{"compound": "LaBi2 intermetallic", "space_group": "C2/m", "method": "isotropic Eliashberg theory in r2SCAN", "superconducting temperature by isotropic Eliashberg theory in r2SCAN [K]": 0.3}